Calculated properties

[SCAN+rVV10] Sr2BiSbO6 [R-3]: cell volume (hexagonal axes) = 440.8 Å³, number of atoms in the cell = 30
[r²SCAN] NaCoGeO4 [P2/m]: cell volume = 77.00 Å³, number of atoms in the cell = 7
[r2SCAN+rVV10] rubidium calcium thorium telluride Rb2CaThTe4 [P2/m]: cell volume (8 atoms) = 310.2 Å³
[r²SCAN] intermetallic Fe2PtAl2 [I4/mmm]: cell volume (10 atoms) = 131.1 Å³, volume per atom = 13.11 Å³
[r²SCAN] tungsten germanide W5Ge3 [P4/mmm]: cell volume (Z = 1) = 132.2 Å³, volume per atom = 16.53 Å³
[SevenNet-l3i5 (machine-learned potential)] yttrium gold phosphide YAu2P2 [I4/mmm]: cell volume (Z = 2) = 186.6 Å³
[HSE] Cu8Sn3GeS12 [P1]: cell volume = 478.3 Å³, number of formula units Z = 1
[HSE] intermetallic MoPt3 [P63/mmc]: cell volume = 120.4 Å³, number of formula units Z = 2
[vdW-DF3-opt1] silver mercury aluminum sulfide AgHg2AlS4 [I-42m]: cell volume = 372.7 Å³, number of formula units Z = 2
[r2SCAN+rVV10] Ga4As4H4ICl3 [Pm]: cell volume = 356.3 Å³, number of atoms in the cell = 16, volume per atom = 22.27 Å³
[r²SCAN] lithium platinum germanide LiPtGe [P4/nmm]: cell volume (Z = 2) = 104.5 Å³, volume per atom = 17.42 Å³
[r²SCAN] HgBeF4 [I41/a]: cell volume = 268.3 Å³, number of formula units Z = 4
[Stillinger-Weber (force field)] wurtzite CdTe [P63mc]: cell volume (4 atoms) = 135.9 Å³, volume per atom = 33.98 Å³
[r2SCAN+rVV10] CsCaAsS4 [P21/m]: cell volume = 390.5 Å³, number of atoms in the cell = 14
[r2SCAN+rVV10] I [Immm]: cell volume = 80.44 Å³, number of atoms in the cell = 2
[HSE] ZrB12 [Fm-3m]: cell volume = 399.8 Å³, number of formula units Z = 4